First-principles data

Within r²SCAN, tetragonal palladium platinum antimonide Pd₂PtSb (P4/mmm) is found to have an electronic DOS at the Fermi energy of 0.79 per eV per atom.
Within r²SCAN+rVV10, Rh(111) bonded to LiTaO₃(10−10) (remark: this method failed a lab check: a work of adhesion's change between two substrates) is found to have a work of separation of 1.46 J/m2, a metal–substrate work of adhesion Wa (not exceeding 2σ_metal) of 1.46 J/m2 and a Young contact angle θY of 117 degrees.
Within rVV10, Ti4AlC2As (P-6m2) is found to have a calculated bandgap of 0.00 eV.
Within r²SCAN, TiNb2V2B6 (Cmmm) is found to have a mean imaginary dielectric constant ε₂ due to interband transitions at wavelengths of 800 to 2500 nm of 44.
Within r²SCAN+rVV10, trigonal GeO₂(10-10) grown on orthorhombic MgB₇(011) is found to have a work of separation of 2.85 J/m2, a shortest interatomic distance across the interface of 1.46 Å and a potential step due to the interface dipole of -0.0677 eV.
Within the study of a defect in HSE06 (with r²SCAN's lattice and size correction), the Ga_{Mg} defect in orthorhombic calcium magnesium oxide Ca₃MgO₄ (Cmmm) is found to have a HSE06 donor ionization energy of 1.71 eV, an acceptor transition level of the defect above the valence band maximum (HSE06) of 3.94 eV and a deepest defect transition level measured from the nearer of the VBM and CBM (HSE06) of 1.71 eV.
tetragonal Ti₅Se₄(110) grown on tetragonal CaO₂(001) was studied in r²SCAN+rVV10, where its shortest interatomic distance across the interface equals 1.67 Å and its potential step due to the interface dipole equals -0.524 eV.
the junction between Al₀.₈₁₂₅In₀.₁₈₇₅P and Al₀.₆₂₅In₀.₃₇₅P grown on GaAs(001) was studied in HSE06+SOC, where its conduction band lineup (Al0.625In0.375P measured from Al0.8125In0.1875P) equals 0.154 eV, its valence band lineup (Al0.8125In0.1875P measured from Al0.625In0.375P) equals -0.052 eV, its calculated energy gap of Al0.8125In0.1875P equals 2.039 eV and its calculated energy gap of Al0.625In0.375P equals 2.141 eV.
hexagonal YAu₃Zn₂ intermetallic (P6₃/mmc) was studied in r²SCAN, where its ρλ along the worst axis equals 13.3 ×10⁻¹⁶ Ω m².
Within r²SCAN, orthorhombic InCd₂PN₄ (Pmn2₁) (remark: without LO-TO splitting) is found to have a highest Γ-point phonon frequency of 903 cm-1.
Within r²SCAN shifted to the HSE06 gap, Li6Br5Cl (C2/m) is found to have a long-wavelength index of refraction of 1.80, an ion-clamped dielectric constant of 3.25, an index of refraction at 589 nm of 1.83, a birefringence in the long-wavelength limit of 0.000, an optical birefringence at 589 nm of 0.000 and a V-number of 39.
Within rev-vdW-DF2, the (101) surface of Ir5ZnAl4 (P4/mmm) (11.7 Å film) is found to have an average DOS within approximately ±0.2 eV of the Fermi level of 0.333 states/eV per atom.